formula, symmetry, functional, remark, result
CaZnAgSi2, I-4m2, PET-OMAD-S (machine-learned potential), -, cell volume 179.6 Å³; number of formula units Z 2
Pb4CdS5, I4, HSE06, -, cell volume 511.4 Å³; number of formula units Z 2
AlHBr, Immm, GAM, doubtful: it relaxed to a cell whose proportions differ from the given one's by over 8%, cell volume 374.3 Å³; number of formula units Z 4
CaFeO2Cl, C2/m, PBE, -, cell volume (20 atoms) 330.6 Å³
Nb3CrN3, Immm, PBEsol, -, cell volume (14 atoms) 152.8 Å³
CrFeCo3RhSi2, Pmm2, r2SCAN, -, cell volume (8 atoms) 92.64 Å³
V3Zn6AlGa2, C2/m, r2SCAN, -, cell volume 328.9 Å³; number of atoms in the cell 24
TlV2Cl8, C2/m, r2SCAN, -, cell volume 683.1 Å³; number of atoms in the cell 22; volume per atom 31.05 Å³
VCo4Ni, C2/m, r2SCAN, doubtful, cell volume (12 atoms) 131.9 Å³
C6H14CuN4O12, P-1, rVV10, -, cell volume 331.5 Å³; number of atoms in the cell 37
CmSb3S6, P21/m, r²SCAN+rVV10, -, cell volume (20 atoms) 495.2 Å³; volume per atom 24.76 Å³
Fe3Ni12Zn, P4/mmm, r2SCAN, -, cell volume 173.9 Å³; number of atoms in the cell 16
ZrSi4C5, R3m, PET-OMAD-S (machine-learned potential), -, cell volume (hexagonal axes) 343.2 Å³; number of atoms in the cell 30; volume per atom 11.44 Å³
NaCaHoH6, P-6, r2SCAN, -, cell volume 100.2 Å³; number of atoms in the cell 9
MgNi11O16, C222, PBE+U, -, cell volume 569.5 Å³; number of formula units Z 2; volume per atom 10.17 Å³
Bi2ZnZrO6, P21, r²SCAN+rVV10, -, cell volume 835.8 Å³; number of formula units Z 6